DFT results

compound, symmetry, case, method, result
trigonal Ga4NP2Sb, P3m1, uniaxial [1-100] strain of +1%, MACE-MPA-0 (machine-learned potential), frequency of the lowest Γ-point optical mode (negative values denote imaginary frequencies) 41.41 cm⁻¹
CaMgAuSi2, I-4m2, -, MACE-MPA-0 (machine-learned potential), frequency of the lowest Γ-point optical mode (negative values denote imaginary frequencies) 80.88 cm⁻¹
rhombohedral Ga5As4Sb, R3m, at 6 GPa, BEEF-vdW, frequency of the lowest Γ-point optical mode (negative values denote imaginary frequencies) 35.12 cm⁻¹
LuHf2NbO8, I-4, -, MACE-MPA-0 (machine-learned potential), frequency of the lowest Γ-point optical mode (negative values denote imaginary frequencies) 86.96 cm⁻¹
orthorhombic intermetallic NbMo5PtAg, Pmm2, -, PET-MAD-S 1.6 (machine-learned potential), frequency of the lowest Γ-point optical mode (negative values denote imaginary frequencies) 92.67 cm⁻¹
orthorhombic Zn3Se2Te, Imm2, -, SevenNet-l3i5+D3(BJ) (machine-learned potential), frequency of the lowest Γ-point optical mode (negative values denote imaginary frequencies) 48.63 cm⁻¹
trigonal Sn3GeS2Se6, P3m1, uniaxial [1-100] strain of -1.2%, r2SCAN+D3(BJ), frequency of the lowest Γ-point optical mode (negative values denote imaginary frequencies) 15.52 cm⁻¹
tetragonal intermetallic Nb2Pt3, I4/mmm, cell parameters taken from Hf2Pt3, GGA-PBEsol, frequency of the lowest Γ-point optical mode (negative values denote imaginary frequencies) 27.35 cm⁻¹
tetragonal BaFCl, P4/nmm, -, r²SCAN, frequency of the lowest Γ-point optical mode (negative values denote imaginary frequencies) 81.85 cm⁻¹
rhombohedral zirconium indium carbide Zr2InC, R3m, -, PET-OMAD-S (machine-learned potential), frequency of the lowest Γ-point optical mode (negative values denote imaginary frequencies) 77.06 cm⁻¹
Al2CO, P-4m2, +1% biaxial strain in the (001) plane, GGA-PBEsol, "frequency of the lowest Γ-point optical mode (negative values denote imaginary frequencies) 304.5 cm⁻¹; lattice thermal conductivity at room temperature, averaged over x, y and z 51.98 W m-1 K-1; in-plane (⊥ c) lattice thermal conductivity at room temperature 58.97 W m-1 K-1; κ_ph ∥ c at room temperature 38.00 W m-1 K-1; isotropic average of the lattice thermal conductivity tensor at room temperature in the absence of isotopic disorder 52.08 W m-1 K-1"
trigonal NbHf2S3Te3, P3m1, -, rVV10, frequency of the lowest Γ-point optical mode (negative values denote imaginary frequencies) 18.53 cm⁻¹
cubic titanium osmium silicide TiOs2Si, Fm-3m, -, HSE, frequency of the lowest Γ-point optical mode (negative values denote imaginary frequencies) 210.7 cm⁻¹
tetragonal intermetallic Al5PtCo2, I4/mmm, -, optPBE-vdW, frequency of the lowest Γ-point optical mode (negative values denote imaginary frequencies) 39.09 cm⁻¹
orthorhombic intermetallic Ni2AgAl3, Cmmm, -, MACE-MPA-0 (machine-learned potential), frequency of the lowest Γ-point optical mode (negative values denote imaginary frequencies) 37.91 cm⁻¹
Mg3STe2, Imm2, -, GGA-PBEsol, frequency of the lowest Γ-point optical mode (negative values denote imaginary frequencies) 50.00 cm⁻¹; average ε_∞ 5.290; orientationally averaged refractive index in the long-wavelength limit 2.300
Cu2HgGeS2Te2, C2, -1% biaxial strain in the (010) plane, GGA-PBEsol, frequency of the lowest Γ-point optical mode (negative values denote imaginary frequencies) 38.15 cm⁻¹
orthorhombic sodium lead bromide Na2PbBr4, Cmmm, -, PET-OMAD-S (machine-learned potential), frequency of the lowest Γ-point optical mode (negative values denote imaginary frequencies) 29.02 cm⁻¹
Li3AgCl4, I-42m, -, SevenNet-0 (machine-learned potential), frequency of the lowest Γ-point optical mode (negative values denote imaginary frequencies) 53.29 cm⁻¹
LuScSe2BrCl, Pmm2, on the lattice of LuScS2BrCl, rVV10, frequency of the lowest Γ-point optical mode (negative values denote imaginary frequencies) 46.61 cm⁻¹
trigonal Hg4Cd2STe5, P3m1, uniaxial [1-100] strain of +1.5%, PET-MAD-S 1.6 (machine-learned potential), frequency of the lowest Γ-point optical mode (negative values denote imaginary frequencies) 11.24 cm⁻¹
Hf4RhIn, P4/mmm, "+2.4% biaxial strain in the (001) plane, other dimensions held", r²SCAN, frequency of the lowest Γ-point optical mode (negative values denote imaginary frequencies) 48.56 cm⁻¹
KNaCdS2, I-4m2, -, PET-OMAD-S (machine-learned potential), frequency of the lowest Γ-point optical mode (negative values denote imaginary frequencies) 36.21 cm⁻¹
BiSeCl, P63mc, -, PET-OMAD-S+D3(BJ) (machine-learned potential), frequency of the lowest Γ-point optical mode (negative values denote imaginary frequencies) 25.42 cm⁻¹